Crystal, Symmetry, Method, Remark, Result
Pd2CuAl3, P-3m1, vdW-DF, -, unit cell volume (Z = 1) 89.35 Å³
Mn3Ge, P63/mmc, r²SCAN, doubtful, conventional cell volume (Z = 2) 113.2 Å³
CdCrF6, R-3, B1WC, -, cell volume (hexagonal axes) 337.5 Å³; number of atoms in the cell 24
Ba8ZrTi7O24, I4mm, r²SCANh, -, unit cell volume 1047 Å³; number of formula units Z 2
SnSi7, P-43m, PBEsol, -, volume of the conventional unit cell 172.7 Å³; number of formula units Z 1
CaCd, Fd-3m, PBEsol, -, conventional cell volume 391.6 Å³; number of formula units Z 8
BaMgAsBr, P4/nmm, vdW-DF2, -, cell volume V (8 atoms) 257.3 Å³
TiV5C4, P4/m, GFN1-xTB (tight binding), -, volume of the unit cell 92.70 Å³; number of atoms in the cell 10
Mg2Hg2SeS3, Pm, PBEsol, -, volume of the conventional unit cell 198.3 Å³; number of formula units Z 1
ordered YAs0.5Sb0.5, P-3m1, PBEsol, -, unit cell volume (16 atoms) 425.2 Å³
NbAl, Fd-3m, PBEsol, -, conventional cell volume (16 atoms) 262.1 Å³; volume per atom 16.38 Å³
Rb2ZrCl8, C2/m, r²SCAN+rVV10, -, cell volume (Z = 2) 694.8 Å³; volume per atom 31.58 Å³
LaAu2, P6/mmm, r²SCAN, -, volume of the unit cell (3 atoms) 72.90 Å³; volume per atom 24.30 Å³
Sc2AuIn3, P3m1, PBEsol, -, unit cell volume 130.1 Å³; number of formula units Z 1; volume per atom 21.69 Å³
Ni14PtGe, Amm2, r²SCAN, -, unit cell volume 355.2 Å³; number of atoms in the cell 32
CsTi2ICl4, C2/m, r²SCAN+U+rVV10, -, unit cell volume (16 atoms) 483.2 Å³; volume per atom 30.20 Å³
Pb2GeHgTe4, Cmmm, r²SCAN, -, unit cell volume 503.6 Å³; number of atoms in the cell 16; volume per atom 31.47 Å³
CsRbCd2Sb2, C2/m, PET-MAD-S 1.6 (machine-learned potential), -, volume of the conventional unit cell (12 atoms) 467.4 Å³; volume per atom 38.95 Å³
ErNd4Ni2Ga, I4/mcm, PBE, -, conventional cell volume (Z = 4) 804.2 Å³; volume per atom 25.13 Å³
Sr2Mg2AgAu3Zn2, C2, PET-MAD-S 1.6 (machine-learned potential), -, volume of the conventional unit cell 446.1 Å³; number of atoms in the cell 20
BeCu2GeTe2Se2, C2, r²SCAN+D3(BJ), -, cell volume V (Z = 2) 359.5 Å³; volume per atom 22.47 Å³
HgZnSeTe, Pmn21, r²SCAN, -, unit cell volume 228.5 Å³; number of formula units Z 2
hollandite titania, I4/m, r²SCAN, -, cell volume 307.7 Å³; number of atoms in the cell 24; volume per atom 12.82 Å³
Be2HgZn3Te6, P3m1, HSE06, -, volume of the unit cell (12 atoms) 333.1 Å³